Calculated properties

Calculations on CsTl₂FeF₅ (P4/mbm) with PBE+U yield a unit cell volume (Z = 2) of 386.6 Å³.

Calculations on NbMoCN (R3m) with PET-OMat-S (machine-learned potential) yield a unit cell volume (hexagonal axes, Z = 3) of 131.1 Å³.